{"formula": "Tl2EuCl8", "sg": "P2/c", "xc": "r2SCAN+rVV10", "electrons per atom (filled shells, Tl 6s)": 1.1, "band centre from the Fermi level (filled shells, Tl 6s) [eV]": -7.36, "electrons per atom (filled shells, Tl 6p)": 1.2, "electrons per atom (filled shells, Eu 5d)": 1.3, "electrons per atom (filled shells, Eu 4f)": 6.7, "band centre from the Fermi level (filled shells, Eu 4f) [eV]": -0.24}